{"compound": "Ba2BrP7", "space_group": "P21/m", "method": "full matrix elements in PBEsol, on HSE06's bands", "electron mobility calculated with full electron–phonon matrix elements [cm2/V·s]": 18, "μh from full matrix elements [cm2/V·s]": 12}